First-principles data

Calculations on Pt6Cu2Zn (Fmmm) with HSE yield a unit cell volume of 513.4 Å³, a number of atoms in the cell of 36 and a volume per atom of 14.26 Å³.
With r2SCAN+rVV10, we obtain for AgNbS2 (P63/mmc) a volume of the conventional unit cell (8 atoms) of 150.8 Å³.
With r²SCAN, we obtain for SrRhAs (P213) a cell volume V of 278.2 Å³ and a number of formula units Z of 4.
With MACE-MPA-0 (machine-learned potential), we obtain for half-Heusler ScAuSn a conventional cell volume of 278.8 Å³, a number of atoms in the cell of 12 and a volume per atom of 23.23 Å³.
Calculations on La2ScInO (P4/mmm) with MACE-MPA-0 (machine-learned potential) yield a volume of the unit cell of 118.7 Å³ and a number of formula units Z of 1.
Calculations on AgAl3As2Te2 (Cm) with r²SCAN yield a volume of the conventional unit cell of 424.3 Å³ and a number of atoms in the cell of 16.
Calculations on ZnInGaTe2S2 (C2) with r2SCAN+rVV10 yield a volume of the unit cell (Z = 2) of 380.0 Å³.
With r²SCAN, we obtain for AlGe3MoN5 (P1) a cell volume V (Z = 4) of 501.6 Å³.